First-principles data

When KBa2TaO5 (P4/nmm) is calculated with DFT (r2SCAN), the unit-cell volume (Z = 2) is 310.9 Å³.